Computed values

We ran r2SCAN+rVV10 on BaZnTi2N4 in P213, cubic and found that its net magnetization is 0.00 μB per atom.
We ran r2SCAN+rVV10 on beta′-NbRu and found that its net magnetization is 0.00 μB per atom.
When CaAgCrCl6 in P-31c, trigonal is calculated with r2SCAN+U, the net magnetization is 0.33 μB per atom.
When LaAmBr4 in C2/c, monoclinic is calculated with r2SCAN+rVV10, the net magnetization is 0.00 μB per atom.
We ran r2SCAN+rVV10 on ReCl2F6 in Pc, monoclinic and found that its net magnetization is 0.11 μB per atom.
We ran r2SCAN+rVV10 on LaRh6Sb4 in P-6m2, hexagonal and found that its net magnetization is 0.00 μB per atom.
When La2BeO4 in Pnma, orthorhombic is calculated with DFT-r2SCAN, the net magnetization is 0.00 μB per atom.
When Ni2Be3Si in P-3m1, trigonal is calculated with DFT-PBEsol, the net magnetization is 0.00 μB per atom.